Calculated properties

Formula & Symmetry & Method & Result \\
\hline
NbVS4 & Pm & r2SCAN+rVV10 & cell volume (6 atoms) 112.6 Å³ \\
TiSSe & P6̄m2 & LDA & cell volume (Z = 2) 114.4 Å³ \\
Ti2TaSiGe5 & C2 & r2SCAN & cell volume (18 atoms) 279.6 Å³ \\
AlSrGe & P6̄m2 & PBEsol & cell volume 74.19 Å³; number of formula units Z 1 \\
Pt₃NiY₄ & Pm & r2SCAN & cell volume (Z = 1) 173.2 Å³ \\
ZrLa₂S₅ & Pnma & RPBE & cell volume (32 atoms) 733.4 Å³ \\
TiMgRb₃Br₉ & P3̄1m & r2SCAN & cell volume (28 atoms) 912.0 Å³; volume per atom 32.57 Å³ \\
GaCaN & P4₂/mmc & r2SCAN+SOC & cell volume 100.6 Å³; number of formula units Z 2 \\
ZnAg₂Sb & P2/m & r2SCAN+rVV10 & cell volume 1555 Å³; number of formula units Z 20 \\
In₅Y₃ & Cmcm & r2SCAN & cell volume 829.4 Å³; number of atoms in the cell 32 \\
IrAsBr & P3̄m1 & r2SCAN+D4 & cell volume (Z = 2) 130.6 Å³ \\
Th₄CN₃ & I4/mmm & r2SCAN & cell volume (16 atoms) 285.3 Å³ \\